First-principles data

strained cells' levels (r²SCAN, without spin-orbit coupling) predicts that Ga7AlAs8 (F-43m) has a valence-band deformation potential of 2.2 eV.
strained cells' levels (r²SCAN, without spin-orbit coupling) gives tetragonal Al₂BiP (I4̄2d) a valence-band deformation potential of 1.7 eV.
strained cells' levels (r²SCAN, without spin-orbit coupling) predicts that orthorhombic Mg₃SeTe₂ (Cmc2₁) (temperature: 600, bands: hse06, carriers: holes, doping: 19) has a valence-band deformation potential of 2.3 eV.
strained cells' levels (r²SCAN, without spin-orbit coupling) predicts that triclinic AlCu₂InS₃Se (P1) has a valence-band deformation potential of 1.0 eV.